According to r²SCAN, monoclinic Pd2Au3Sn2 (C2/m) has an absorption of a small sphere in water (400 to 700 nm) of 20 μm²/μm³ and an absorption of a small sphere in water (700 to 1350 nm) of 3.4 μm²/μm³.
According to GGA-PBEsol, orthorhombic SrCd2YTe4 (Imma) (ordered Imma structure with 46% unlike-atom pairs) has an energy relative to the P2/m order of 0.739 meV/atom.
According to HSE, a vacancy–B defect pair (VGe–BGe) in zincblende Si0.5Ge0.5 (F-43m) (compositionally ordered alloy) (remark: B_Ge–v_Ge(0) can rearrange into a lower defect; v_Ge(0) can rearrange into a lower defect) has a binding energy (positive if they attract) (B_Ge(-1) + v_Ge(0) + h⁺ → B_Ge–v_Ge(0)) of 0.48 eV.
According to HSE, monoclinic Na2BeF4 (P21/c) has a theoretical least direct gap of 9.21 eV and a theoretical band gap with spin-orbit coupling of 9.21 eV.
According to PET-OMat-S (machine-learned potential), SnPbSi2O8 (Cmmm) has a volume of 10.7 Å³ per atom.
At the r²SCAN level, a (010)-oriented surface of beta-NaFeO2-type MgSnN2 (terminated by MgSnN2 over MgSnN2, pattern: 1 of 2 that end so) shows an outer atoms move out from slab middle (N) of -0.01 Å, an outer atoms move out from slab middle (Mg) of -0.10 Å and an outer atoms move out from slab middle (Sn) of -0.21 Å.
According to r²SCAN, marcasite-type RuTe2 has a nearest neighbours (Ru–Te) of 2.64 Å.
According to r²SCAN, Cs3SnF7 (P4/mbm) has a theoretical least direct gap of 4.60 eV and a theoretical band gap with spin-orbit coupling of 4.59 eV.
According to r²SCAN, Zn replacing Ga (ZnGa) in orthorhombic Ta5GaSi2 (Fmmm) (substituted fraction x = 1/4) has a density of states within about 0.4 eV of the Fermi level of 0.270 states/eV per atom.
At the r²SCAN level, tetragonal ordered Mg0.4Zn0.6Se0.2S0.8 (I-4m2) shows a shear modulus of 26.7 GPa, a Young's modulus of 70.8 GPa, a Poisson ratio of 0.33, a density of 3.51 g/cm³, a hydrostatic bulk modulus of 67.5 GPa and a universal anisotropy index of 0.82.
According to r²SCAN, In replacing Sc (InSc) in rocksalt ScS (Fm-3m) (substituted fraction x = 1/27) has a density of states within about 0.4 eV of the Fermi level of 0.487 states/eV per atom.
According to r²SCAN with HSE06 band edges, Sn replacing In (SnIn) in rhombohedral Y3InO6 (R-3) (Wyck. 3a, frac. coords. 0 0 0) has a unpaired electrons (charge +1) of 0.00, a unpaired electrons (charge 0) of 1 and a unpaired electrons (charge -1) of 0.00.
According to r²SCAN+rVV10, tetragonal LuSc5Au6Sb8 (I-4) has a net moment of 0.00 μB per atom.
At the r²SCAN level, tetragonal GaSb (I-4m2) shows a density of states within about 0.2 eV of the Fermi level of 0.355 states/eV per atom, a mean Fermi velocity of 12.82 10⁵ m/s and an energy relative to the wurtzite structure of 286.7 meV/atom.
At the r²SCAN level, cubic V6PtGe (Pm-3) shows a unscreened plasma energy of free electrons of 1.95 eV, a least unscreened plasma energy over polarisations of 1.89 eV, a lowest plasmon of 18.08 eV, a plasmonic quality −ε1/ε2 at 633 nm of 0.25, a sunlight absorbed by an opaque piece of 35 % and a daylight through a 10 nm film of 13 %.
At the MACE-MPA-0 (machine-learned potential) level, tetragonal PtNiSi (P42/mmc) shows a lowest optical phonon at the zone centre (negative if imaginary) of 103.1 cm⁻¹.